Calculated properties

## trigonal Ag2Cr2TiSe6 (P-31m, No. 162)
DFT-PBEsol results
conventional cell volume (Z = 1): 220.4 Å³
volume per atom: 20.03 Å³

## monoclinic Pb3Zr2TiO9 (Pm, No. 6)
DFT-PBEsol results
conventional cell volume: 207.9 Å³
number of formula units Z: 1

## cubic YRuZn4 (F-43m, No. 216)
PET-OMAD-S (machine-learned potential) results
conventional cell volume (Z = 4): 361.1 Å³

## trigonal Cd4Bi (P-3m1, No. 164)
DFT-HSE06 results
conventional cell volume: 124.5 Å³
number of atoms in the cell: 5

## triclinic Ga3P4 (P1, No. 1)
r2SCAN+rVV10 results
conventional cell volume (Z = 10): 1399 Å³

## ZrMo3S8 (P-6m2)
PBE+D3(BJ) results
conventional cell volume (12 atoms): 218.7 Å³
volume per atom: 18.23 Å³

## K3BrI2 (Imm2)
PET-OMat-S (machine-learned potential) results
conventional cell volume (Z = 2): 713.1 Å³

## monoclinic SbTaSe4 (Cm, No. 8)
DFT (LDA) results
conventional cell volume (12 atoms): 284.7 Å³

## orthorhombic GdScS3 (Pnma, No. 62)
DFT-r2SCAN results
conventional cell volume (Z = 4): 433.2 Å³

## MnTiNbAu (Cmm2)
DFT-HSE06 results
conventional cell volume: 135.3 Å³
number of atoms in the cell: 8

## MgCaTe2 (P4/mmm)
DFT-r2SCAN results
conventional cell volume: 118.6 Å³
number of formula units Z: 1

## cubic Ra2CmNbO6 (Fm-3m, No. 225)
DFT-r2SCAN results
conventional cell volume (40 atoms): 649.6 Å³

## trigonal CuGeAl2Te5 (P3m1, No. 156)
DFT (LDA) results
conventional cell volume: 216.8 Å³
number of formula units Z: 1
volume per atom: 24.09 Å³

## orthorhombic MgCdCu2O4 (Cmmm, No. 65)
SOGGA results
conventional cell volume: 161.6 Å³
number of formula units Z: 2

## MgFe2F8 (I422)
PBE+U results
conventional cell volume: 258.3 Å³
number of atoms in the cell: 22

## trigonal Al4N3As (P3m1, No. 156)
PET-OMat-S (machine-learned potential) results
conventional cell volume: 107.9 Å³
number of formula units Z: 1